Simulation summary

Q: What does DFT-HSE06 give for I-42d ZnSiAs2(100)/P-4m2 Si3Ge(110) [diamond structure (100)], lattice match 2 (remark: not checked against measurements)?
A: The valence offset (film less substrate) is 0.05 eV and the conduction offset (film less substrate) is 0.91 eV.

Q: What does DFT-r2SCAN give for Ti4Zn (space group I4/mmm) ((100) plane strained biaxially by +2.4%)?
A: The density of states within about 0.2 eV of the Fermi level is 1.167 states/eV per atom, the energy relative to the unstrained cell is 12.07 meV/atom and the mean in-plane stress, positive in tension is 4.791 GPa.

Task: estimate the sX-LDA result for BaCaSeTe (space group P21/m).
Answer: computed band gap 1.90 eV

Q: What does DFT-PBEsol give for BeZn3Te4 (space group Pm)?
A: The formation energy is -0.37 eV/atom.

Task: estimate the r2SCAN shifted to the HSE06 gap with spin–orbit coupling result for Ba3PbTe4 (space group Pmmm).
Answer: refractive index at long wavelengths 2.80, electronic permittivity 7.82, refractive index at 589 nm 3.47, birefringence at long wavelengths 0.226, birefringence at 589 nm 0.716 and onset of direct absorption at 1 per μm 1.81 eV

Task: estimate the r2SCAN+rVV10 with HSE06 band edges result for P42/nmc ZrO2(001)/I4/mmm Bi2O2Te(112).
Answer: valence offset (film less substrate) -3.95 eV

Q: What does DFT-HSE06 give for a neutral Se vacancy (site 7 of 8) in Nb2WMoSe8 (space group P3m1) (36-atom cell, from the pure elements) (remark: doubtful: it includes the strain energy of another functional's geometry)?
A: The formation energy is 2.17 eV.

Q: What does DFT-r2SCAN give for RbIn3Cr2O8(OH)6 (space group R-3m)?
A: The electrons per atom (filled shells, Rb 4p) is 6.0, the band centre from the valence band top (filled shells, Rb 4p) is -7.69 eV, the electrons per atom (filled shells, In 5s) is 0.5, the band centre from the valence band top (filled shells, In 5s) is -5.28 eV, the electrons per atom (filled shells, In 5p) is 0.7 and the band centre from the valence band top (filled shells, In 5p) is -3.54 eV.

Task: estimate the r2SCAN with HSE06 band edges result for a substitutional Al impurity at the Si site (Al(Si)) in Ag2HgSiS4 (space group Pmn21) (under the most favorable growth conditions for the defect) (remark: further charges may be stable).
Answer: formation energy with Fermi level at valence band top (charge +1) 1.12 eV and formation energy with Fermi level at valence band top (charge -1) 1.13 eV

Task: estimate the r2SCAN+rVV10 result for C28H22Cl4O4 (space group P-1).
Answer: energy above hull 214 meV/atom, cohesive energy 5.07 eV/atom and density 1.66 g/cm³

Task: estimate the optB88-vdW result for the (110) surface of Ir4Rh (space group I4/m) (12.8 Å film) (remark: doubtful: it includes the strain energy of another functional's geometry).
Answer: surface energy 3.37 J/m2

Task: estimate the r2SCAN+rVV10 and r2SCAN result for Cu2WSe4 (space group P-42m).
Answer: mean longitudinal polar phonon 23 meV

Q: What does r2SCAN+rVV10 with HSE06 band edges give for P-6m2 NbN(10-11) on I41/amd TaBO4(100) (remark: this method failed a lab check: a barrier's change between two metals on one substrate)?
A: The electron barrier is 1.20 eV and the hole barrier is 4.10 eV.

Task: estimate the r2SCAN with HSE06 band edges result for a substitutional Be impurity at the B site (Be(B)) in BaAl(BO3)F2 (space group P-62c) (under the most favorable growth conditions for the defect) (remark: further charges may be stable).
Answer: formation energy with Fermi level in mid gap 0.53 eV

Task: estimate the DFT-r2SCAN result for ZrTi2Ni9 (space group R3m).
Answer: mean Bader basin volume (Zr) 11.7 Å³, mean Bader basin volume (Ti) 9.1 Å³ and mean Bader basin volume (Ni) 12.5 Å³

Q: What does r2SCAN+U give for Ba2FeScO5 (space group Cmc21)?
A: The elastic constant (C44) is 43.4 GPa, the elastic constant (C55) is 40.5 GPa and the elastic constant (C66) is 51.6 GPa.

Task: estimate the DFT-PBEsol result for Sr2Ga3Al4Si (space group P-4m2).
Answer: lowest optical phonon at the zone centre (negative if imaginary) 51.42 cm⁻¹, resistivity from phonons at 300 K (in the basal plane) 16.34 μΩ cm, resistivity from phonons at 300 K (along c) 125.7 μΩ cm, electron-phonon coupling constant λ 0.425 and electrons' mean free path at 300 K 8.394 nm

Q: What does r2SCAN+rVV10 give for C17H14S (space group P-1)?
A: The distance to the next valence band is 0.17 eV.

Q: What does DFT-PBEsol give for Sc2Co (space group I4/mcm)?
A: The magnetic moment is 0.00 μB/atom.

Task: estimate the DFT (LDA) result for CS2 (space group Pnma) (pressurized to 2 GPa).
Answer: volume 19.5 Å³/atom

Q: What does DFT-r2SCAN give for Hf4Ir3Cu (space group I4/mmm)?
A: The elastic constant (C11) is 274 GPa, the elastic constant (C12) is 134 GPa, the elastic constant (C13) is 154 GPa, the elastic constant (C33) is 169 GPa, the elastic constant (C44) is 61.8 GPa and the elastic constant (C66) is 44.2 GPa.

Q: What does vdW-DF3-opt1 give for Ag2In2GeO6 (space group C2/m)?
A: The hole mass (harmonic mean over directions) is 1.699 m_e.

Task: estimate the DFT-PBEsol result for NbRhCo4 (space group F-43m).
Answer: magnetic moment 0.94 μB/atom

Task: estimate the DFT-r2SCAN result for Li3AgCl4 (space group Pmn21).
Answer: energy above hull 12 meV/atom, cohesive energy 3.30 eV/atom and density 2.57 g/cm³